Computed values

Formula, Theory, Remark, Result
"cubic cadmium sulfide (110)/InGaP2(100) [zincblende (110)] heterostructure, coincidence cell 3", r2SCAN+rVV10 with dielectric-dependent hybrid r2SCAN band edges, this method missed its lab check, valence band step from InGaP2 to CdS -1.39 eV; conduction band step from InGaP2 to CdS -0.69 eV
Fm-3m CaF2(111) on P63/m LaBr3(10-10), r2SCAN+rVV10 with HSE06 band edges, -, valence band step from LaBr3 to CaF2 -1.74 eV; conduction band step from LaBr3 to CaF2 3.35 eV